Computed values

r²SCAN run on Zn2TiF8 in C2/m finished: Fröhlich coupling constant α for electrons = 11.6, hole Fröhlich coupling constant = 9.28, mean LO phonon frequency ωLO = 52 meV